First-principles data

compound; symmetry; system; method; vibrational free energy at 600 K (SCPH, PBEsol-corrected ML potential) [meV/atom]; S_vib(600 K) from SCPH with a PBEsol-corrected MLIP [J/(mol K)]; T_min for dynamical stability (SCPH, PBEsol-corrected MLIP) [K]
rhombohedral LiSbTe2; R-3m; temperature: 600; self-consistent phonons (a learned potential corrected by PBEsol, on DFT's structure as the potential relaxed it when warm); -221.4; 242.0; 0.0